{"formula": "Mg1 Zr3", "sg": "Pm-3m, cubic", "xc": "EAM (force field)", "unit cell volume [Å³]": 90.07, "number of atoms in the cell": 4, "volume per atom [Å³]": 22.52}
{"formula": "Al2 As2 Ga2 N1 P1", "sg": "C2, monoclinic", "xc": "GFN1-xTB (tight binding)", "unit cell volume [Å³]": 310.5, "number of atoms in the cell": 16}
{"formula": "HfSiO4", "sg": "P-3m1", "xc": "DFT-PBEsol", "unit cell volume (Z = 2) [Å³]": 267.4}
{"formula": "K3TaNb2O9", "sg": "Cmmm", "xc": "MACE-MPA-0 (machine-learned potential)", "unit cell volume (30 atoms) [Å³]": 397.9}
{"formula": "Cr4Pd", "sg": "I4/m", "xc": "r2SCAN+rVV10", "unit cell volume (Z = 2) [Å³]": 137.9, "volume per atom [Å³]": 13.79}
{"formula": "ordered AgBTe0.5Se1.5", "sg": "C2, monoclinic", "xc": "DFT-PBEsol", "unit cell volume [Å³]": 313.4, "number of atoms in the cell": 16, "volume per atom [Å³]": 19.59}
{"formula": "Au1 Cu1 In1 Pd1", "sg": "F-43m, cubic", "xc": "DFT-r2SCAN", "unit cell volume [Å³]": 257.1, "number of atoms in the cell": 16, "volume per atom [Å³]": 16.07}
{"formula": "Ba1 Ca3 O6 Sr2", "sg": "C2, monoclinic", "xc": "DFT-r2SCAN", "unit cell volume [Å³]": 459.0, "number of formula units Z": 2}